DFT results

r2SCAN+rVV10 predicts that AlLaBa2Te5 (No. 36) (evaluated at temperature T = 300 K) has a v_median of heat carriers along the axis of smallest κ of 1.0 km s⁻¹ and a τ_median of heat carriers along the axis of smallest κ of 23 ps. r²SCAN gives Ba3Te3O8Br2 (No. 62) a calculated band gap of 3.78 eV. r²SCAN predicts that AlCuY2 (No. 123) has an Im ε_inter at ħω = 0.5 eV of 22, an Im ε_inter at ħω = 0.75 eV of 20, an Im ε_inter at ħω = 1 eV of 21, an Im ε_inter at ħω = 1.25 eV of 24, an Im ε_inter at ħω = 1.5 eV of 23 and an Im ε_inter at ħω = 2 eV of 20. r2SCAN + spin-orbit coupling predicts that galena (lead sulfide) has a spin-orbit-induced spin splitting in the valence band of 0.00 meV, an α (VB spin splitting) of 0.00 eV Å, a spin-splitting energy ΔE (CB) of 0.00 meV and a spin-splitting coefficient αCB of 0.00 eV Å. r²SCAN gives InGeO3 (No. 162) a volumetric mass density of 5.35 g/cm³, an energy above the lowest-energy combination of other phases of 84 meV/atom and a cohesive energy (E_coh) of 4.60 eV per atom. r²SCAN predicts that AuPdTeO6 (No. 15) has an rms vibrational amplitude of Pd in the a direction at 298 K of 0.058 Å, an RMS atomic displacement (Pd, b axis, 298 K) of 0.061 Å, a Pd c-axis RMS displacement at 298 K of 0.074 Å, an rms vibrational amplitude of Au in the a direction at 298 K of 0.070 Å, an RMS atomic displacement (Au, b axis, 298 K) of 0.076 Å and an Au c-axis RMS displacement at 298 K of 0.071 Å. r2SCAN+rVV10 predicts that Bi2Pd2Sr (No. 129) has an absorption cross section per unit volume of a small sphere in water from 400 to 700 nm of 27 μm²/μm³ and an absorption cross section per unit volume of a small sphere in water from 700 to 1350 nm of 6.0 μm²/μm³. r²SCAN predicts that Ag2CuPd (No. 216) has a plasma frequency ωp of 7.01 eV, an RMS Fermi velocity of 10.6 ×10⁵ m/s and a ρ0λ product of 10.8 ×10⁻¹⁶ Ω m². HSE predicts that Hf10Ga6C (P-31m) has a mean density of states in a window of roughly ±0.4 eV centred on EF of 0.497 states/eV per atom. r2SCAN with HSE06 band edges gives C on S's site in Al2CS (I-42d) (in the growth that favours it most) (remark: further charges may be stable) an energy of formation for net charge +4 with the electron chemical potential at the VBM of 1.28 eV, an energy of formation for net charge +3 with the electron chemical potential at the VBM of 1.60 eV, an energy of formation for net charge +2 with the electron chemical potential at the VBM of 1.96 eV, an energy of formation for net charge 0 with the electron chemical potential at the VBM of 4.17 eV, an energy of formation for net charge -1 with the electron chemical potential at the VBM of 4.50 eV and an energy of formation for net charge -2 with the electron chemical potential at the VBM of 6.11 eV. r²SCAN predicts that Ga3Au4AgLa2 (No. 115) has an Im ε_inter at ħω = 0.5 eV of 90, an Im ε_inter at ħω = 0.75 eV of 45, an Im ε_inter at ħω = 1 eV of 31, an Im ε_inter at ħω = 1.25 eV of 25, an Im ε_inter at ħω = 1.5 eV of 22 and an Im ε_inter at ħω = 2 eV of 14. r2SCAN and r2SCAN+rVV10 predicts that Bi2Sr4O (No. 139) (remark: has imaginary modes) has an electronic part of the relative permittivity (εel) of 8.10, a refraction index of 2.85, an optical birefringence of 0.113, an optical reflectivity at photon energies below Eg of 0.230, an optical polarizability of 36.6 Å³ per formula unit and a highest infrared-active longitudinal optical mode frequency of 328 1/cm.